intermetallic Sr4Zn3Ga (space group Pm, monoclinic), element: H; DFT-r2SCAN; mean hydrogen binding energy at interstitial sites 0.67 eV; volume increase of the H-filled structure relative to the unfilled host -0.1 %; number of H atoms inserted per formula unit 1; E_hull of the H-filled phase (that phase excluded from the hull) 39 meV/atom; volume expansion per absorbed hydrogen atom -0.17 Å³